Simulation summary

We ran r²SCAN + spin-orbit coupling on hole carriers in MgBe2S3 [Cc, monoclinic] and found that its absolute Seebeck coefficient S(T = 300 K) at doping level N = 1e+18 cm⁻³ is 564 μV/K, its absolute Seebeck coefficient S(T = 300 K) at doping level N = 1e+19 cm⁻³ is 369 μV/K, its absolute Seebeck coefficient S(T = 300 K) at doping level N = 1e+20 cm⁻³ is 198 μV/K and its absolute Seebeck coefficient S(T = 300 K) at doping level N = 1e+21 cm⁻³ is 87 μV/K.
We ran HSE06 + spin-orbit coupling on hole carriers in Ba2SnSbAs [P21/m, monoclinic] and found that its absolute Seebeck coefficient S(T = 300 K) at doping level N = 1e+18 cm⁻³ is 449 μV/K, its absolute Seebeck coefficient S(T = 300 K) at doping level N = 1e+19 cm⁻³ is 262 μV/K, its absolute Seebeck coefficient S(T = 300 K) at doping level N = 1e+20 cm⁻³ is 103 μV/K and its absolute Seebeck coefficient S(T = 300 K) at doping level N = 1e+21 cm⁻³ is 17 μV/K.
We ran HSE06 + spin-orbit coupling on hole carriers in AgMg2F5 [Cmcm, orthorhombic] and found that its absolute Seebeck coefficient S(T = 300 K) at doping level N = 1e+18 cm⁻³ is 742 μV/K, its absolute Seebeck coefficient S(T = 300 K) at doping level N = 1e+19 cm⁻³ is 543 μV/K, its absolute Seebeck coefficient S(T = 300 K) at doping level N = 1e+20 cm⁻³ is 345 μV/K and its absolute Seebeck coefficient S(T = 300 K) at doping level N = 1e+21 cm⁻³ is 152 μV/K.
When electron transport in Cu2InAlSe4 [I-4, tetragonal] is calculated with r²SCAN + spin-orbit coupling (remark: The undoped crystal's own electrons and holes change the coefficient by 10 μV/K or more up to 10¹⁸ per cm³ at 900 K, and the second set's often at heavier doping and lower temperature too. Those values hang on the gap, and on giving electrons and holes the same relaxation time. r2SCAN usually makes a gap too narrow. HSE06 gives these bands a gap of 1.42 eV), the absolute Seebeck coefficient S(T = 300 K) at doping level N = 1e+18 cm⁻³ is -213 μV/K, the absolute Seebeck coefficient S(T = 300 K) at doping level N = 1e+19 cm⁻³ is -74 μV/K and the absolute Seebeck coefficient S(T = 300 K) at doping level N = 1e+20 cm⁻³ is -23 μV/K.
When electron transport in Ba3SrSi2 [Pmc21, orthorhombic] is calculated with r²SCAN + spin-orbit coupling (remark: The undoped crystal's own electrons and holes change the coefficient by 10 μV/K or more up to 10¹⁸ per cm³ at 600 K and up to 10¹⁹ at 900 K, and the second set's often at heavier doping and lower temperature too. Those values hang on the gap, and on giving electrons and holes the same relaxation time. r2SCAN usually makes a gap too narrow. HSE06 gives these bands a gap of 0.60 eV), the absolute Seebeck coefficient S(T = 300 K) at doping level N = 1e+18 cm⁻³ is -423 μV/K, the absolute Seebeck coefficient S(T = 300 K) at doping level N = 1e+19 cm⁻³ is -232 μV/K, the absolute Seebeck coefficient S(T = 300 K) at doping level N = 1e+20 cm⁻³ is -83 μV/K and the absolute Seebeck coefficient S(T = 300 K) at doping level N = 1e+21 cm⁻³ is -33 μV/K.
When electron transport in Ag2CdSiTe2Se2 [Fmm2, orthorhombic] is calculated with r²SCAN + spin-orbit coupling (remark: The undoped crystal's own electrons and holes change the coefficient by 10 μV/K or more up to 10¹⁸ per cm³ at 600 K and up to 10¹⁸ at 900 K, and the second set's often at heavier doping and lower temperature too. Those values hang on the gap, and on giving electrons and holes the same relaxation time. r2SCAN usually makes a gap too narrow. HSE06 gives these bands a gap of 0.91 eV), the absolute Seebeck coefficient S(T = 300 K) at doping level N = 1e+18 cm⁻³ is -218 μV/K, the absolute Seebeck coefficient S(T = 300 K) at doping level N = 1e+19 cm⁻³ is -76 μV/K and the absolute Seebeck coefficient S(T = 300 K) at doping level N = 1e+20 cm⁻³ is -41 μV/K.
When electron transport in NaBS2 (sodium metathioborate) [R-3c, rhombohedral] is calculated with HSE06 + spin-orbit coupling, the absolute Seebeck coefficient S(T = 300 K) at doping level N = 1e+18 cm⁻³ is -721 μV/K, the absolute Seebeck coefficient S(T = 300 K) at doping level N = 1e+19 cm⁻³ is -523 μV/K, the absolute Seebeck coefficient S(T = 300 K) at doping level N = 1e+20 cm⁻³ is -324 μV/K and the absolute Seebeck coefficient S(T = 300 K) at doping level N = 1e+21 cm⁻³ is -124 μV/K.
When electron transport in BaGa2O4 (barium gallate) [Cmc21, orthorhombic] is calculated with HSE06 + spin-orbit coupling, the absolute Seebeck coefficient S(T = 300 K) at doping level N = 1e+18 cm⁻³ is -367 μV/K, the absolute Seebeck coefficient S(T = 300 K) at doping level N = 1e+19 cm⁻³ is -180 μV/K and the absolute Seebeck coefficient S(T = 300 K) at doping level N = 1e+20 cm⁻³ is -52 μV/K.
When electron transport in SrBiO2Cl [Cmcm, orthorhombic] is calculated with r²SCAN + spin-orbit coupling, the absolute Seebeck coefficient S(T = 300 K) at doping level N = 1e+18 cm⁻³ is -620 μV/K, the absolute Seebeck coefficient S(T = 300 K) at doping level N = 1e+19 cm⁻³ is -423 μV/K, the absolute Seebeck coefficient S(T = 300 K) at doping level N = 1e+20 cm⁻³ is -236 μV/K and the absolute Seebeck coefficient S(T = 300 K) at doping level N = 1e+21 cm⁻³ is -73 μV/K.
When holes in Au3P11 [Cm] is calculated with r²SCAN + spin-orbit coupling (remark: The undoped crystal's own electrons and holes change the coefficient by 10 μV/K or more up to 10¹⁸ per cm³ at 900 K, and the second set's often at heavier doping and lower temperature too. Those values hang on the gap, and on giving electrons and holes the same relaxation time. r2SCAN usually makes a gap too narrow. HSE06 gives these bands a gap of 1.06 eV), the absolute Seebeck coefficient S(T = 300 K) at doping level N = 1e+18 cm⁻³ is 357 μV/K, the absolute Seebeck coefficient S(T = 300 K) at doping level N = 1e+19 cm⁻³ is 170 μV/K and the absolute Seebeck coefficient S(T = 300 K) at doping level N = 1e+20 cm⁻³ is 49 μV/K.
When hole carriers in Sr3Se2S [Immm, orthorhombic] is calculated with HSE06 + spin-orbit coupling, the absolute Seebeck coefficient S(T = 300 K) at doping level N = 1e+18 cm⁻³ is 486 μV/K, the absolute Seebeck coefficient S(T = 300 K) at doping level N = 1e+19 cm⁻³ is 295 μV/K, the absolute Seebeck coefficient S(T = 300 K) at doping level N = 1e+20 cm⁻³ is 135 μV/K and the absolute Seebeck coefficient S(T = 300 K) at doping level N = 1e+21 cm⁻³ is 41 μV/K.
We ran HSE06 + spin-orbit coupling on electron transport in AgCuZnSiTe4 [I-4, tetragonal] and found that its absolute Seebeck coefficient S(T = 300 K) at doping level N = 1e+18 cm⁻³ is -378 μV/K, its absolute Seebeck coefficient S(T = 300 K) at doping level N = 1e+19 cm⁻³ is -196 μV/K, its absolute Seebeck coefficient S(T = 300 K) at doping level N = 1e+20 cm⁻³ is -66 μV/K and its absolute Seebeck coefficient S(T = 300 K) at doping level N = 1e+21 cm⁻³ is -26 μV/K.